Simulation summary

AgInSe4Zn2 (space group I-42m), biaxial ε∥ = -1.5%, (001) plane by GGA-PBEsol => minimum optical phonon frequency ω_min at the Γ point (imaginary modes negative) 43.36 cm-1
CuHfMnSe4 (space group Imma), for T = 300 K by r²SCAN (remark: metallic, and in good metals electrons carry most of the heat; the lattice part leaves out scattering by electrons, so may be too high) => lattice contribution to the thermal conductivity 2.7 W/(m K), isotopically pure lattice thermal conductivity 2.7 W/(m K), lattice thermal conductivity at a grain size of 100 nm 1.6 W/(m K), thermal diffusivity of the lattice 1.5 mm²/s, isochoric heat capacity per unit volume 1.79 MJ/(m³ K), heat-capacity-weighted phonon–phonon linewidth in per cent of frequency 3.1
FrI3Ti (space group C2/m) by r2SCAN+U+rVV10 => magnetization M 0.0 Bohr magnetons per atom
amorphous SiO2/largely crystalline HfO2 with an oxide layer of 75% Ra and 25% Dy by r²SCAN (remark: a learned potential made the glass) => ΔVT -1.025 V, added thickness 3.452 Å, per-cation energy referenced to the corresponding crystalline oxide -0.959 eV